Compound	Space group	Case	Functional	Remark	Result	experiment
AuAgBa2	#26	-	DFT-r2SCAN	metallic, and in good metals electrons carry most of the heat	bulk-to-shear modulus ratio 2.23; speed of longitudinal sound waves 2.58 km/s; sound velocity v_T (shear mode) 1.37 km/s; average sound velocity 1.53 km/s; characteristic Debye temperature Θ 140 K; theoretical minimum κ_L 0.28 W/m-K	-
IrNb2Zr	#216	-	DFT-r2SCAN	-	⟨V_Bader⟩(Zr) 13.3 Å³; ⟨V_Bader⟩(Nb) 16.3 Å³; ⟨V_Bader⟩(Ir) 24.1 Å³	-
Sr2FeMoO6 (SFMO)	#12	-	r2SCAN+U	-	crystallographic density D_x 5.71 g/cc	Sr2FeMoO6 (double perovskite, P4/mmm): density = 5.714 g/cm³
IrNiBaGe2	#119	-	DFT-r2SCAN	-	computed fundamental gap including spin–orbit effects 0.00 eV	-
Al7Zn5La	#44	-	DFT-r2SCAN	-	D(E_F) 0.36 per eV per atom	-
La8AuIn2	C2/m	-	DFT-r2SCAN	-	ε_2 at 3 eV excluding the intraband (Drude) term 9.9; ε_2 at 5 eV excluding the intraband (Drude) term 4.8	-
ordered GeTe0.75S0.25	#13	-	DFT-HSE06	-	computed band gap 0.67 eV	-
HgAg2GeS4	#121	electron carriers	r2SCAN with spin–orbit coupling	The undoped crystal's own electrons and holes change the coefficient by 10 μV/K or more up to 10¹⁸ per cm³ at 900 K, and the second set's often at heavier doping and lower temperature too. Those values hang on the gap, and on giving electrons and holes the same relaxation time. r2SCAN usually makes a gap too narrow. HSE06 gives these bands a gap of 1.22 eV	peak relaxation-time-normalized power factor at 300 K 1.3 ×10¹⁰ W/(m K² s); peak relaxation-time-normalized power factor at 600 K 3.7 ×10¹⁰ W/(m K² s); peak relaxation-time-normalized power factor at 900 K 7.1 ×10¹⁰ W/(m K² s)	-
BiPtSr	#109	-	r2SCAN+rVV10	-	CIELAB lightness L* 70; a* 4; b* coordinate in CIELAB colour space 3; chroma C* 5	-
InAg2Ac2	#65	-	DFT-r2SCAN	-	average volume per atom 29.6 Å³ per atom	-
In7Pt3	#229	-	DFT-r2SCAN	-	DOS at the Fermi level (SOC included) 0.20 per eV per atom	-
Ta2FePt9	P4/mmm	-	DFT-r2SCAN	-	average volume per atom 15.4 Å³ per atom	-
Pb2KRb2F7	#12	-	DFT-r2SCAN	-	magnitude of e²qQ/h at the K site 4.23 MHz; position of the highest-frequency peak in the potassium NQR spectrum 2.14 MHz; lead electric field gradient (V_zz) -10.1 ×10²¹ V/m²; EFG asymmetry parameter η at the Pb site 0.03	-
AgMg3Sc	#62	-	DFT-r2SCAN	-	D(E_F) 0.61 per eV per atom	-
ordered Nb0.5Ta0.5Mo2	#65	-	PET-MAD-S 1.6 (machine-learned potential)	-	wavenumber of the lowest-lying optical phonon at the Brillouin zone centre (negative if imaginary) 137.6 cm⁻¹	-
ZnRu4V2Si	#129	+4.5% biaxial strain in the (100) plane	AM05	-	density of electronic states g(E) within roughly 0.4 eV on either side of the Fermi level 0.439 states/eV per atom	-
RuScH3	#36	-	DFT-r2SCAN	-	distance to the convex hull 0.0 meV atom⁻¹; cohesive energy 3.98 eV per atom; crystallographic density D_x 5.71 g/cc	-
TaY2O5	#62	-	DFT-r2SCAN	-	max. atomic moment 0.05 Bohr magnetons; saturation magnetization 0.02 T; Fermi-level spin polarization magnitude 61 %	-
AcOBr (actinium oxybromide)	#129	-	DFT-r2SCAN	-	r2SCAN-BTE κ_l ∥ a at 300 K 6.66 W/m-K; lattice thermal cond. κ_latt ∥ b (T = 300 K, r2SCAN, Boltzmann eq.) 6.66 W/m-K; r2SCAN BTE lattice thermal conductivity along c at 300 K 1.54 W/m-K; phonon mean free path at which the normalized cumulative κ_L reaches 0.5 (BTE with r2SCAN, T = 300 K) 18.5 nm; isotropic average of the lattice thermal conductivity tensor at 300 K without isotopic disorder (phonon Boltzmann equation, r2SCAN meta-GGA) 4.99 W/m-K; four-phonon contribution to the total scattering rate of heat-carrying phonons at 300 K (r2SCAN) 12.4 %	-
SrSiN2	P21/c	(110) surface, ending in N over Si, N and Sr	DFT-r2SCAN	-	displacement of surface nitrogen atoms away from the middle of the slab -0.26 Å	-
HgGa2I2	R-3m	-	DFT-HSE06	-	computed band gap 0.58 eV	-
Al2Sr3P4	#15	aluminum interstitial, in the growth that favours it most	r2SCAN with HSE06 band edges	-	E_f(q = +3, E_F = E_VBM) -0.98 eV; E_f(q = +2, E_F = E_VBM) 0.24 eV; E_f(q = +1, E_F = E_VBM) 1.59 eV; E_f(q = 0, E_F = E_VBM) 3.12 eV; E_f(q = -1, E_F = E_VBM) 5.04 eV	-
Pb3Gd8O8	C2/m	-	DFT-r2SCAN	-	enthalpy of formation -2.83 eV per atom	-
Rh2MgY6	#71	-	DFT-r2SCAN	-	Y 4d orbital occupancy per atom 2.0; occupied Y 4d band center relative to the Fermi level -1.46 eV; Rh 4d orbital occupancy per atom 8.5; occupied Rh 4d band center relative to the Fermi level -2.62 eV	-
Nb8BaO14	#55	-	r2SCAN shifted to the HSE06 gap	-	refractive index n (λ → ∞) 3.22; electronic contribution to the dielectric constant 10.3; n(589 nm) 3.23; zero-frequency electronic birefringence Δn(0) 0.415; Δn(589 nm) 0.430; E_onset (direct absorption, α = 1/μm) 0.90 eV	-
Sn2GeTe3	#164	-	r2SCAN+rVV10	-	C11 95.6 GPa; C12 17.6 GPa; C13 35.4 GPa; C33 79.5 GPa; C44 56.7 GPa; C14 24.5 GPa	-
Ga2ZnRhCa	#119	-	DFT-r2SCAN	-	Rh 4d orbital occupancy per atom 8.5; occupied Rh 4d band center relative to the Fermi level -2.36 eV; Zn 3d orbital occupancy per atom 9.9; occupied Zn 3d band center relative to the Fermi level -7.62 eV; Ga 4s orbital occupancy per atom 1.3; occupied Ga 4s band center relative to the Fermi level -6.83 eV	-
AlVNb	#74	-	DFT-r2SCAN	-	total magnetic moment per atom 0.00 μ_B/atom	-
K3SmDy2S6	C2/m	-	r2SCAN+rVV10	4f levels left out	distance to the convex hull 1 meV atom⁻¹; crystallographic density D_x 4.21 g/cc	-
Si3GeC4	Amm2	at 3 GPa	vdW-DF3-opt2	-	computed lowest direct band-gap energy E_dir 2.525 eV	-
Mo4VTi	#12	-	DFT-r2SCAN	-	magnitude of e²qQ/h at the V site 0.581 MHz; position of the highest-frequency peak in the vanadium NQR spectrum 0.120 MHz	-
SnNb2	#136	(100)-oriented surface	DFT-r2SCAN	-	WF 4.27 eV	-